Computed values

| crystal | symmetry | method | photon energy at which the imaginary part of the interband dielectric function reaches 1 (highest-conductivity polarization or polarization average) [eV] |
|---|---|---|---|
| InSnS2 | P4/mmm | r2SCAN+rVV10, for the best-conducting or the mean polarisation | 0.46 |